* triclinic C14H18N2OS (space group No. 2): r2SCAN+rVV10 shifted to the HSE06 gap refractive index at 589 nm (at 20° from b) 1.67, refractive index at 589 nm (at 46° from c) 1.72, refractive index at 589 nm (at 25° from a) 1.91
* triclinic C18H16CoN14O2 (space group No. 2): r2SCAN+rVV10 shifted to the HSE06 gap refractive index at 589 nm (at 44° from b) 1.55, refractive index at 589 nm (at 51° from b) 1.82, refractive index at 589 nm (at 37° from c) 1.89